Computed values

r²SCAN+rVV10 gives CoAuSe2Br4 (Fdd2) (gap: HSE06, wavelength: 589, thickness: 500) a calculated Kane energy of the transition across the least direct gap of 0.05 eV.

r²SCAN+rVV10 predicts that NbTeI (R3m) has a calculated Kane energy of the transition across the least direct gap of 2.04 eV.

DFT (PBEsol) gives AuKPo (No. 51) (gap: HSE06, wavelength: 589, thickness: 500) a calculated Kane energy of the transition across the least direct gap of 0.00 eV.

r²SCAN+rVV10 gives ZnRb2O2 (No. 139) a calculated Kane energy of the transition across the least direct gap of 0.00 eV.

r2SCAN meta-GGA gives ZnLaSbO (No. 129) a calculated Kane energy of the transition across the least direct gap of 0.00 eV and a calculated height of the onset of absorption above the band gap of 1.47 eV.

r²SCAN+rVV10 gives ZnCuAsSe4 (No. 82) a calculated Kane energy of the transition across the least direct gap of 3.35 eV.

r²SCAN+rVV10 gives SrLi4Sb2 (No. 166) a calculated Kane energy of the transition across the least direct gap of 0.35 eV.

r²SCAN+rVV10 predicts that SnAsBr (No. 156) has a calculated Kane energy of the transition across the least direct gap of 7.97 eV and a calculated height of the onset of absorption above the band gap of 0.03 eV.

r²SCAN+rVV10 gives CuBi2O2I3 (No. 129) (gap: HSE06, wavelength: 589, thickness: 500) a calculated Kane energy of the transition across the least direct gap of 0.06 eV.

r²SCAN+rVV10 gives In2ScLiCl6 (No. 225) a calculated Kane energy of the transition across the least direct gap of 0.00 eV.

r²SCAN+rVV10 predicts that Na2S (No. 194) has a calculated Kane energy of the transition across the least direct gap of 2.26 eV.

r²SCAN+rVV10 predicts that Cs3NaO2 (R-3m) has a calculated Kane energy of the transition across the least direct gap of 0.26 eV and a calculated height of the onset of absorption above the band gap of 0.33 eV.

r2SCAN meta-GGA gives Rb2Br3ClF2 (No. 107) (gap: HSE06, wavelength: 589, thickness: 500) a calculated Kane energy of the transition across the least direct gap of 0.04 eV.

r²SCAN+rVV10 gives Cd2WS4Cl2 (C222) a calculated Kane energy of the transition across the least direct gap of 0.02 eV.

r²SCAN+rVV10 gives GeTe (Pnma) a calculated Kane energy of the transition across the least direct gap of 0.03 eV.

r²SCAN+rVV10 gives Mg2Li4CS2 (No. 164) a calculated Kane energy of the transition across the least direct gap of 5.35 eV.

r²SCAN+rVV10 predicts that ordered SnTe0.5Se1.5 (No. 164) has a calculated Kane energy of the transition across the least direct gap of 0.00 eV and a calculated height of the onset of absorption above the band gap of 0.53 eV.

r2SCAN meta-GGA predicts that SnTiRa2O6 (No. 225) has a calculated Kane energy of the transition across the least direct gap of 0.00 eV.

r2SCAN meta-GGA gives RbSbB2O6 (No. 31) a calculated Kane energy of the transition across the least direct gap of 0.56 eV.

r2SCAN meta-GGA gives antifluorite K2O (No. 225) a calculated Kane energy of the transition across the least direct gap of 3.36 eV.

r²SCAN+rVV10 gives BaY2Se4 (Pnma) a calculated Kane energy of the transition across the least direct gap of 0.00 eV.

r²SCAN+rVV10 gives Cu3PSeS3 (No. 31) (gap: HSE06, wavelength: 589, thickness: 500) a calculated Kane energy of the transition across the least direct gap of 0.94 eV.

r²SCAN+rVV10 predicts that Ag3Cs3As2 (No. 166) has a calculated Kane energy of the transition across the least direct gap of 1.07 eV and a calculated height of the onset of absorption above the band gap of 0.18 eV.

r²SCAN+rVV10 gives KRbAsP2 (No. 69) a calculated Kane energy of the transition across the least direct gap of 0.04 eV.